Simulation summary

AlInCu$_{2}$Pd$_{2}$Ti$_{2}$ (P$\bar{4}$m2)
functional: DFT (r2SCAN)
11 component of the elastic stiffness tensor in Voigt notation: 246 GPa
12 component of the elastic stiffness tensor in Voigt notation: 69.4 GPa
13 component of the elastic stiffness tensor in Voigt notation: 141 GPa
33 component of the elastic stiffness tensor in Voigt notation: 174 GPa
44 component of the elastic stiffness tensor in Voigt notation: 89.5 GPa
66 component of the elastic stiffness tensor in Voigt notation: 19.2 GPa

Zr$_{4}$Sr$_{3}$BaSe$_{12}$ (Pm)
functional: r2SCAN+rVV10
11 component of the elastic stiffness tensor in Voigt notation: 64.5 GPa
12 component of the elastic stiffness tensor in Voigt notation: 34.6 GPa
13 component of the elastic stiffness tensor in Voigt notation: 41.9 GPa
22 component of the elastic stiffness tensor in Voigt notation: 109 GPa
23 component of the elastic stiffness tensor in Voigt notation: 28.9 GPa
33 component of the elastic stiffness tensor in Voigt notation: 91.4 GPa

Mg$_{2}$CaTeO$_{6}$ (R3)
functional: DFT (r2SCAN)
11 component of the elastic stiffness tensor in Voigt notation: 246 GPa
12 component of the elastic stiffness tensor in Voigt notation: 101 GPa
13 component of the elastic stiffness tensor in Voigt notation: 74.8 GPa
33 component of the elastic stiffness tensor in Voigt notation: 223 GPa
44 component of the elastic stiffness tensor in Voigt notation: 70.1 GPa
14 component of the elastic stiffness tensor in Voigt notation: 6.0 GPa

monoclinic TbCl2F (C2/c)
functional: DFT (r2SCAN)
44 component of the elastic stiffness tensor in Voigt notation: 45.5 GPa
55 component of the elastic stiffness tensor in Voigt notation: 21.4 GPa
66 component of the elastic stiffness tensor in Voigt notation: 35.6 GPa
15 component of the elastic stiffness tensor in Voigt notation: 10.8 GPa
25 component of the elastic stiffness tensor in Voigt notation: -14.5 GPa
35 component of the elastic stiffness tensor in Voigt notation: -7.2 GPa

UScO$_{4}$ (P2$_{1}$/c)
functional: r2SCAN+U
44 component of the elastic stiffness tensor in Voigt notation: 95.3 GPa
55 component of the elastic stiffness tensor in Voigt notation: 75.3 GPa
66 component of the elastic stiffness tensor in Voigt notation: 124 GPa
15 component of the elastic stiffness tensor in Voigt notation: 46.9 GPa
25 component of the elastic stiffness tensor in Voigt notation: -0.8 GPa
35 component of the elastic stiffness tensor in Voigt notation: 48.5 GPa

Ta4VRu3 (Pmmm)
functional: DFT (r2SCAN)
11 component of the elastic stiffness tensor in Voigt notation: 386 GPa
12 component of the elastic stiffness tensor in Voigt notation: 196 GPa
13 component of the elastic stiffness tensor in Voigt notation: 180 GPa
22 component of the elastic stiffness tensor in Voigt notation: 382 GPa
23 component of the elastic stiffness tensor in Voigt notation: 205 GPa
33 component of the elastic stiffness tensor in Voigt notation: 391 GPa

Ni$_{3}$Zr$_{2}$Si$_{4}$ (Cmce)
functional: DFT (r2SCAN)
44 component of the elastic stiffness tensor in Voigt notation: 93.2 GPa
55 component of the elastic stiffness tensor in Voigt notation: 118 GPa
66 component of the elastic stiffness tensor in Voigt notation: 92.4 GPa

Hf6GeBi2 (P-62m)
functional: DFT (r2SCAN)
11 component of the elastic stiffness tensor in Voigt notation: 189 GPa
12 component of the elastic stiffness tensor in Voigt notation: 99.7 GPa
13 component of the elastic stiffness tensor in Voigt notation: 79.3 GPa
33 component of the elastic stiffness tensor in Voigt notation: 185 GPa
44 component of the elastic stiffness tensor in Voigt notation: 61.5 GPa

InZn$_{2}$Y$_{3}$ (P4/mmm)
functional: DFT (r2SCAN)
11 component of the elastic stiffness tensor in Voigt notation: 95.0 GPa
12 component of the elastic stiffness tensor in Voigt notation: 43.5 GPa
13 component of the elastic stiffness tensor in Voigt notation: 53.6 GPa
33 component of the elastic stiffness tensor in Voigt notation: 90.1 GPa
44 component of the elastic stiffness tensor in Voigt notation: 52.8 GPa
66 component of the elastic stiffness tensor in Voigt notation: 50.9 GPa

MnTeS$_{4}$ (P2/m)
functional: r2SCAN+rVV10
46 component of the elastic stiffness tensor in Voigt notation: -5.5 GPa

InPd$_{2}$Eu$_{2}$ (C2/c)
functional: DFT (r2SCAN)
11 component of the elastic stiffness tensor in Voigt notation: 91.9 GPa
12 component of the elastic stiffness tensor in Voigt notation: 43.0 GPa
13 component of the elastic stiffness tensor in Voigt notation: 52.7 GPa
22 component of the elastic stiffness tensor in Voigt notation: 89.9 GPa
23 component of the elastic stiffness tensor in Voigt notation: 48.3 GPa
33 component of the elastic stiffness tensor in Voigt notation: 96.9 GPa

MgBe2S3 (Cc)
functional: DFT (r2SCAN)
44 component of the elastic stiffness tensor in Voigt notation: 43.3 GPa
55 component of the elastic stiffness tensor in Voigt notation: 35.2 GPa
66 component of the elastic stiffness tensor in Voigt notation: 47.1 GPa
15 component of the elastic stiffness tensor in Voigt notation: 15.7 GPa
25 component of the elastic stiffness tensor in Voigt notation: -11.6 GPa
35 component of the elastic stiffness tensor in Voigt notation: -0.9 GPa

Ti$_{4}$CaO$_{8}$ (C2/m)
functional: r2SCAN+U
11 component of the elastic stiffness tensor in Voigt notation: 275 GPa
12 component of the elastic stiffness tensor in Voigt notation: 67.3 GPa
13 component of the elastic stiffness tensor in Voigt notation: 27.6 GPa
22 component of the elastic stiffness tensor in Voigt notation: 284 GPa
23 component of the elastic stiffness tensor in Voigt notation: 37.8 GPa
33 component of the elastic stiffness tensor in Voigt notation: 110 GPa

C$_{8}$H$_{20}$N$_{2}$O$_{4}$ (P$\bar{1}$)
functional: r2SCAN+rVV10
24 component of the elastic stiffness tensor in Voigt notation: 3.2 GPa
25 component of the elastic stiffness tensor in Voigt notation: -2.1 GPa
26 component of the elastic stiffness tensor in Voigt notation: -2.4 GPa
34 component of the elastic stiffness tensor in Voigt notation: 0.1 GPa
35 component of the elastic stiffness tensor in Voigt notation: 0.1 GPa
36 component of the elastic stiffness tensor in Voigt notation: -0.1 GPa

TaGaMg$_{2}$N$_{4}$ (Pmn2$_{1}$)
functional: DFT (r2SCAN)
44 component of the elastic stiffness tensor in Voigt notation: 75.5 GPa
55 component of the elastic stiffness tensor in Voigt notation: 76.1 GPa
66 component of the elastic stiffness tensor in Voigt notation: 60.3 GPa

HgCd5O6 (C2/m)
functional: DFT (r2SCAN)
11 component of the elastic stiffness tensor in Voigt notation: 203 GPa
12 component of the elastic stiffness tensor in Voigt notation: 116 GPa
13 component of the elastic stiffness tensor in Voigt notation: 114 GPa
22 component of the elastic stiffness tensor in Voigt notation: 210 GPa
23 component of the elastic stiffness tensor in Voigt notation: 115 GPa
33 component of the elastic stiffness tensor in Voigt notation: 208 GPa

C$_{8}$H$_{26}$Br$_{6}$O$_{4}$S$_{4}$Te (P$\bar{1}$)
functional: r2SCAN+rVV10
24 component of the elastic stiffness tensor in Voigt notation: -1.8 GPa
25 component of the elastic stiffness tensor in Voigt notation: -0.6 GPa
26 component of the elastic stiffness tensor in Voigt notation: 1.5 GPa
34 component of the elastic stiffness tensor in Voigt notation: 1.5 GPa
35 component of the elastic stiffness tensor in Voigt notation: -0.2 GPa
36 component of the elastic stiffness tensor in Voigt notation: 1.6 GPa

Hf5GaSb3 (P63/mcm)
functional: DFT (r2SCAN)
11 component of the elastic stiffness tensor in Voigt notation: 233 GPa
12 component of the elastic stiffness tensor in Voigt notation: 84.0 GPa
13 component of the elastic stiffness tensor in Voigt notation: 63.3 GPa
33 component of the elastic stiffness tensor in Voigt notation: 264 GPa
44 component of the elastic stiffness tensor in Voigt notation: 62.5 GPa

V$_{3}$SrO$_{7}$ (Pnma)
functional: r2SCAN+U
44 component of the elastic stiffness tensor in Voigt notation: 31.4 GPa
55 component of the elastic stiffness tensor in Voigt notation: 14.5 GPa
66 component of the elastic stiffness tensor in Voigt notation: 42.9 GPa

C$_{13}$H$_{28}$N$_{2}$O$_{13}$ (P1)
functional: r2SCAN+rVV10
24 component of the elastic stiffness tensor in Voigt notation: 1.8 GPa
25 component of the elastic stiffness tensor in Voigt notation: -0.9 GPa
26 component of the elastic stiffness tensor in Voigt notation: -2.3 GPa
34 component of the elastic stiffness tensor in Voigt notation: 1.9 GPa
35 component of the elastic stiffness tensor in Voigt notation: 0.7 GPa
36 component of the elastic stiffness tensor in Voigt notation: 1.6 GPa

GdPd2O4 (I41/a)
functional: DFT (r2SCAN)
16 component of the elastic stiffness tensor in Voigt notation: 28.8 GPa

AgPtS$_{2}$O$_{8}$ (C2/m)
functional: DFT (r2SCAN)
11 component of the elastic stiffness tensor in Voigt notation: 74.6 GPa
12 component of the elastic stiffness tensor in Voigt notation: 28.9 GPa
13 component of the elastic stiffness tensor in Voigt notation: 28.8 GPa
22 component of the elastic stiffness tensor in Voigt notation: 169 GPa
23 component of the elastic stiffness tensor in Voigt notation: 53.3 GPa
33 component of the elastic stiffness tensor in Voigt notation: 80.4 GPa

AgPdTiHf (P4mm)
functional: DFT (r2SCAN)
11 component of the elastic stiffness tensor in Voigt notation: 183 GPa
12 component of the elastic stiffness tensor in Voigt notation: 105 GPa
13 component of the elastic stiffness tensor in Voigt notation: 105 GPa
33 component of the elastic stiffness tensor in Voigt notation: 172 GPa
44 component of the elastic stiffness tensor in Voigt notation: 90.1 GPa
66 component of the elastic stiffness tensor in Voigt notation: 82.9 GPa

PtV$_{3}$B$_{4}$ (Pmmm)
functional: DFT (r2SCAN)
44 component of the elastic stiffness tensor in Voigt notation: 195 GPa
55 component of the elastic stiffness tensor in Voigt notation: 198 GPa
66 component of the elastic stiffness tensor in Voigt notation: 221 GPa

La$_{3}$Ca$_{2}$N$_{4}$ (C2/m)
functional: DFT (r2SCAN)
11 component of the elastic stiffness tensor in Voigt notation: 155 GPa
12 component of the elastic stiffness tensor in Voigt notation: 48.6 GPa
13 component of the elastic stiffness tensor in Voigt notation: 40.8 GPa
22 component of the elastic stiffness tensor in Voigt notation: 172 GPa
23 component of the elastic stiffness tensor in Voigt notation: 46.1 GPa
33 component of the elastic stiffness tensor in Voigt notation: 142 GPa

silicon ditelluride (P2$_{1}$/c)
functional: r2SCAN+rVV10
11 component of the elastic stiffness tensor in Voigt notation: 25.8 GPa
12 component of the elastic stiffness tensor in Voigt notation: 10.2 GPa
13 component of the elastic stiffness tensor in Voigt notation: 0.5 GPa
22 component of the elastic stiffness tensor in Voigt notation: 19.3 GPa
23 component of the elastic stiffness tensor in Voigt notation: 11.2 GPa
33 component of the elastic stiffness tensor in Voigt notation: 40.3 GPa

MgIn5S8 (F-43m)
functional: DFT (r2SCAN)
11 component of the elastic stiffness tensor in Voigt notation: 79.3 GPa
12 component of the elastic stiffness tensor in Voigt notation: 60.2 GPa
44 component of the elastic stiffness tensor in Voigt notation: 26.8 GPa

Na2Y2B2TeO10 (P21/c)
functional: DFT (r2SCAN)
44 component of the elastic stiffness tensor in Voigt notation: 47.8 GPa
55 component of the elastic stiffness tensor in Voigt notation: 42.1 GPa
66 component of the elastic stiffness tensor in Voigt notation: 47.9 GPa
15 component of the elastic stiffness tensor in Voigt notation: -3.7 GPa
25 component of the elastic stiffness tensor in Voigt notation: 8.5 GPa
35 component of the elastic stiffness tensor in Voigt notation: -35.0 GPa

CsV3O6(SeO3)2 (P63)
functional: DFT (r2SCAN)
11 component of the elastic stiffness tensor in Voigt notation: 99.9 GPa
12 component of the elastic stiffness tensor in Voigt notation: 47.2 GPa
13 component of the elastic stiffness tensor in Voigt notation: 19.8 GPa
33 component of the elastic stiffness tensor in Voigt notation: 39.2 GPa
44 component of the elastic stiffness tensor in Voigt notation: 22.1 GPa

CoZr$_{2}$Si$_{2}$ (C2/m)
functional: DFT (r2SCAN)
44 component of the elastic stiffness tensor in Voigt notation: 119 GPa
55 component of the elastic stiffness tensor in Voigt notation: 105 GPa
66 component of the elastic stiffness tensor in Voigt notation: 120 GPa
15 component of the elastic stiffness tensor in Voigt notation: -7.8 GPa
25 component of the elastic stiffness tensor in Voigt notation: 5.1 GPa
35 component of the elastic stiffness tensor in Voigt notation: 7.5 GPa

MnSr$_{2}$S$_{3}$ (Pnma)
functional: DFT (r2SCAN)
11 component of the elastic stiffness tensor in Voigt notation: 79.5 GPa
12 component of the elastic stiffness tensor in Voigt notation: 35.2 GPa
13 component of the elastic stiffness tensor in Voigt notation: 35.2 GPa
22 component of the elastic stiffness tensor in Voigt notation: 98.4 GPa
23 component of the elastic stiffness tensor in Voigt notation: 29.7 GPa
33 component of the elastic stiffness tensor in Voigt notation: 83.0 GPa

BeGeAs2 (I-42d)
functional: DFT (r2SCAN)
11 component of the elastic stiffness tensor in Voigt notation: 134 GPa
12 component of the elastic stiffness tensor in Voigt notation: 49.1 GPa
13 component of the elastic stiffness tensor in Voigt notation: 47.1 GPa
33 component of the elastic stiffness tensor in Voigt notation: 137 GPa
44 component of the elastic stiffness tensor in Voigt notation: 70.6 GPa
66 component of the elastic stiffness tensor in Voigt notation: 71.6 GPa